DFT results

[r²SCAN] N3Sr2Ta [C2/c, no. 15], temperature: 600 K: phononic part of the thermal conductivity for heat flow along the crystallographic a axis = 1.6 W/mK, lattice thermal conductivity along the b axis = 1.2 W/mK, κL along c = 1.2 W/mK
[r2SCAN+rVV10] ordered GeSe0.5S0.5 [R3m, no. 160]: vibrational free energy F_vib at T = 50 K = 28 meV/atom, vibrational free energy F_vib at T = 100 K = 22 meV/atom, vibrational free energy F_vib at T = 200 K = -2 meV/atom, vibrational free energy F_vib at T = 298 K = -37 meV/atom, vibrational free energy F_vib at T = 600 K = -187 meV/atom, vibrational free energy F_vib at T = 1000 K = -444 meV/atom
[r2SCAN+rVV10] TiSi(001)/monoclinic HfO2(10-1) interface: minimum distance across the interface d_min = 1.73 angstrom, interfacial dipole shift = 0.697 eV
[r²SCAN] CdF6RbSb [P3, no. 143]: volume = 17.0 Å³/atom
[GGA-PBEsol] CoNiSn [F-43m] (remark: not the ground state; without LO-TO splitting): highest-frequency Γ mode without LO–TO splitting = 247 cm-1
[r2SCAN with HSE06 band edges] clinoenstatite-type magnesium metagermanate, point defect N_{O}, 8f position, fractional coordinates 0.14, 0.43, 0.6, synthesis conditions most favouring the defect: E_form (EF at midgap) = 2.50 eV
[r²SCAN] C4CuSc8 [I4/m, no. 87]: minimum scandium–carbon bond distance d_min = 2.25 angstrom, minimum scandium–copper bond distance d_min = 3.16 angstrom
[GGA-PBEsol] Hf3Mg2 [R-3m, no. 166] (remark: without LO-TO splitting): highest-frequency Γ mode without LO–TO splitting = 303 cm-1
[r2SCAN+SOC] In2SSe2 [I41md, no. 109], electrons: maximum power factor per unit relaxation time (PF/τ) at room temperature = 2.0 ×10¹⁰ W/(m K² s), maximum power factor per unit relaxation time (PF/τ) at 600 K = 5.3 ×10¹⁰ W/(m K² s), maximum power factor per unit relaxation time (PF/τ) at 900 K = 9.3 ×10¹⁰ W/(m K² s)
[r²SCAN] Mg5Sn2Sr [Immm, no. 71]: elastic shear modulus = 29 GPa, E-modulus = 71 GPa
[r²SCAN] VCoB3 [Cmcm]: ε′(633 nm) = 1.8, Im(ε) at 633 nm = 25
[r²SCAN] BaCu5P2Pd [P4/mmm, no. 123]: barium 5d density of states at the Fermi energy per eV per barium atom = 0.24, palladium 4d density of states at the Fermi energy per eV per palladium atom = 0.30, copper 3d density of states at the Fermi energy per eV per copper atom = 0.20, phosphorus 3p density of states at the Fermi energy per eV per phosphorus atom = 0.53
[MACE-MPA-0 (machine-learned potential)] AgAuCaY [F-43m, no. 216]: min. optical phonon freq. at Γ (imag. as negative) = 48.36 cm-1
[r2SCAN+SOC] Hf2N4SrZn [Cmcm, no. 63] (remark: The undoped crystal's own electrons and holes change the coefficient by 10 μV/K or more up to 10¹⁸ per cm³ at 900 K, and the second set's often at heavier doping and lower temperature too. Those values hang on the gap, and on giving electrons and holes the same relaxation time. r2SCAN usually makes a gap too narrow. HSE06 gives these bands a gap of 1.57 eV): Seebeck coefficient at zero doping and 600 K with 1/τ(E) ∝ DOS(E) = -642 uV/K, Seebeck coefficient at zero doping and 900 K with 1/τ(E) ∝ DOS(E) = -526 uV/K
[r2SCAN+rVV10] AgNb2PS10 [C2/c, no. 15]: ΔE_hull = 0.0 meV/atom, energy of cohesion = 4.31 eV per atom, ρ = 3.56 g/cm^3
[r²SCAN] P6Ta5Ti5 [Amm2, no. 38]: unscreened Drude plasma energy = 1.99 eV, smallest principal Drude plasma energy ħω_p = 1.87 eV, lowest-energy plasmon = 21.47 eV, solar absorptance at zero transmittance = 41 %, T_lum (film thickness 10 nm) = 19 %, hyperbolic bandwidth = 0.00 eV